{"formula": "Rb4IF3", "sg": "Pm-3m", "xc": "DFT (PBEsol)", "remark": "doubtful: the cell and its end members may not have kept one structure", "energy of mixing from RbI and RbF in the Fm-3m structure [meV/atom]": 263.7}